formula  space group  system  functional  lowest ω_opt(Γ) (< 0 if imaginary) [1/cm]
Al2C  P63/mmc  -  hybrid DFT (HSE06)  85.55
Bi2S2Se  R-3m, rhombohedral  uniaxially strained by +0.8% along [1-100]  HSE06+D3(BJ)  45.59